r2SCAN meta-GGA predicts that RhGe2 (space group C2/m, No. 12) has a formation energy from the elements of -0.3 eV per atom.
DFT-LDA predicts that NbMo(110) surface (space group Pm-3m, No. 221) (6.8 Å slab) (remark: doubtful: it includes the strain energy of another functional's geometry) has a surface energy σ of 3.1 J/m^2.
r2SCAN+rVV10 gives Pm-3m FeNi3 (111) deposited on R-3c Cr2O3 (0001) (remark: this method failed a lab check: work of separation) an ideal work of separation of 1.63 J/m^2.
r2SCAN+U+rVV10 predicts that C3H4FeO5 (space group Pc) has a second-order elastic constant C46 of -3.5 GPa.
GGA-PBEsol predicts that Ru9Pt (space group P-6m2, No. 187) has a lowest optical-branch frequency at the BZ center (negative for an imaginary mode) of 51.52 cm^-1.
r2SCAN with HSE06 band edges gives a hydrogen interstitial (H_i) in AgCuCdSiS4 (space group I-4, No. 82) a trap level Et − Ev (+1/-1) of 1.43 eV and a trap depth Ec − Et (+1/-1) of 0.69 eV.
r2SCAN meta-GGA gives Ti5Ru4In (space group P4/mmm, No. 123) a bare conduction-electron plasma energy Ep of 2.19 eV, a lowest principal unscreened plasma frequency of 1.08 eV, a lowest-energy plasmon of 11.27 eV, a total solar absorptance of an opaque surface of 42 %, a light transmittance τv of a 10 nm layer of 12 % and a width of the hyperbolic region of 0.00 eV.
r2SCAN+rVV10 gives Bi2PdF8 (space group C2/m, No. 12) a net spin moment of 0.0 μB per atom.
r2SCAN meta-GGA gives MnCo2Sn3 (space group Cmmm) a 3d-projected electron count per Mn site in the occupied bands of 5.8, a Mn 3d-band center vs. EF (occupied states) of -2.71 eV, a 3d-projected electron count per Co site in the occupied bands of 8.0, a Co 3d-band center vs. EF (occupied states) of -1.98 eV, a 5s-projected electron count per Sn site in the occupied bands of 1.5 and a Sn 5s-band center vs. EF (occupied states) of -7.95 eV.
r2SCAN+U+rVV10 predicts that Mg3VBr8 (space group R-3m, No. 166) has an energy above the convex hull of 0.0 meV atom⁻¹ and a density of 4.00 g/cm^3.
HSE06 + spin-orbit coupling gives the junction between In0.4375Al0.5625As0.375P0.625 and GaAs, strained to GaAs (110) a VBO (In0.4375Al0.5625As0.375P0.625 − GaAs) of -0.489 eV, a theoretical band gap Eg of In0.4375Al0.5625As0.375P0.625 of 1.871 eV and a theoretical band gap Eg of GaAs of 1.304 eV.
HSE06 hybrid DFT predicts that BaGe2 (space group P6/mmm, No. 191) (remark: doubtful) has an average vF of 5.695 10⁵ m/s.
r2SCAN meta-GGA gives cubic Laves phase YbFe2 (space group Fd-3m, No. 227) a net spin moment of 0.0 μB per atom.
r2SCAN meta-GGA gives In4Sn4Bi (space group I4/mmm, No. 139) a real part ε1 of the complex permittivity for 633 nm light of -41 and a dielectric loss factor ε″ at 633 nm wavelength of 28.
r2SCAN+U predicts that LiNi3AlO5 (space group Cm, No. 8) has a volume per atom of 9 A^3/atom.
r2SCAN meta-GGA gives MgCdZn2S4 (space group I-42m, No. 121) an in-plane (ab) hole effective mass of 0.98 m_e and a c-axis hole effective mass of 1.1 m_e.